Simulation summary

At the r2SCAN meta-GGA level, Dy₂Ge₂O₇ (dysprosium pyrogermanate) [Fd3̄m] (remark: 4f moments left out) shows a net spin moment of 0.00 Bohr magnetons per atom.
According to r2SCAN meta-GGA, Mg₂Sn (magnesium stannide) [P6̄2m] has a net spin moment of 0.00 Bohr magnetons per atom.
At the DFT (PBEsol) level, Ba₂DyBiO₆ [Fm3̄m] (at a pressure of 4 GPa) shows a net spin moment of 0.50 Bohr magnetons per atom.
At the LDA (VWN) level, MnFe2Ni [R-3m] (remark: doubtful) shows a net spin moment of 0.84 Bohr magnetons per atom.